Calculated properties

Compound & Space group & Functional & Remark & Result \\
\hline
C10H14CdN4O4 & #2 & r2SCAN+rVV10 & - & average QTAIM atomic volume of Cd 14.7 Å³; average QTAIM atomic volume of C 9.7 Å³; average QTAIM atomic volume of O 15.8 Å³; average QTAIM atomic volume of N 12.2 Å³; average QTAIM atomic volume of H 5.9 Å³ \\
scandium gallium telluride Sc4GaTe & #62 & r2SCAN & - & DOS at EF 0.62 per eV per atom \\
strontium tungsten nitride SrWN3 & #1 & r2SCAN & signs depend on the cell's orientation & piezoelectric coefficient d11 -5.2 pC/N; piezoelectric coefficient d12 4.8 pC/N; piezoelectric coefficient d13 -2.4 pC/N; piezoelectric coefficient d14 5.6 pC/N; piezoelectric coefficient d15 12.8 pC/N; piezoelectric coefficient d16 -15.9 pC/N \\
Tl2Ag2PaSe4 & C2/m & r2SCAN+rVV10 & - & energy above the convex hull 0.0 meV/atom; cohesive energy of the solid 3.99 eV atom⁻¹; density 8.28 g/cc; E_form (SOC) -0.764 eV atom⁻¹ \\